Formula	Symmetry	Theory	Remark	Result
YScN2	P4/mmm	HSE06 + spin-orbit coupling	-	undoped Seebeck coefficient at 600 K -305 uV/K; undoped Seebeck coefficient at 900 K -208 uV/K
Bi2Te2Se	P21/m, no. 11	r2SCAN + spin-orbit coupling	The undoped crystal's own electrons and holes change the coefficient by 10 μV/K or more up to 10¹⁹ per cm³ at 300 K, up to 10²⁰ at 600 K and up to 10²¹ at 900 K, and the second set's often at heavier doping and lower temperature too. Those values, of which some even have their sign reversed, hang on the gap, and on giving electrons and holes the same relaxation time. r2SCAN usually makes a gap too narrow. HSE06 gives these bands a gap of 0.17 eV	undoped Seebeck coefficient at 300 K -115 uV/K; undoped Seebeck coefficient at 600 K -135 uV/K; undoped Seebeck coefficient at 900 K -129 uV/K
SrAgBi	P63/mmc, no. 194	r2SCAN + spin-orbit coupling	The undoped crystal's own electrons and holes change the coefficient by 10 μV/K or more up to 10¹⁹ per cm³ at 300 K, up to 10²⁰ at 600 K and up to 10²⁰ at 900 K, and the second set's often at heavier doping and lower temperature too. Those values, of which some even have their sign reversed, hang on the overlap, and on giving electrons and holes the same relaxation time. r2SCAN can close a real gap	undoped Seebeck coefficient at 300 K -50 uV/K; undoped Seebeck coefficient at 600 K -72 uV/K; undoped Seebeck coefficient at 900 K -80 uV/K
YWB4	Pbam, no. 55	HSE06 + spin-orbit coupling	-	thermopower S (undoped, a direction, 300 K) -394 uV/K; thermopower S (undoped, a direction, 600 K) -287 uV/K; thermopower S (undoped, a direction, 900 K) -235 uV/K; thermoelectric power of the undoped crystal parallel to the b axis at 300 K -657 uV/K; thermoelectric power of the undoped crystal parallel to the b axis at 600 K -431 uV/K; thermoelectric power of the undoped crystal parallel to the b axis at 900 K -332 uV/K